Simulation summary

PBEsol+DMFT predicts that tetragonal Ba2CuF6 (space group I4/mmm) has a largest paramagnetic-state d-shell local moment at long times of 0.948 μ_B and an instantaneous d-shell moment (maximum over sites) of 0.976 μ_B.